Computed values

DFT (r2SCAN) run on Sr2InIrO6 (C2/m) finished: C44 = 44.8 GPa, C55 = 74.5 GPa, C66 = 39.4 GPa, C15 = -2.1 GPa, C25 = -14.3 GPa, C35 = -9.0 GPa
DFT (r2SCAN) run on ZnPdLa (Pnma) finished: C44 = 23.9 GPa, C55 = 20.2 GPa, C66 = 6.5 GPa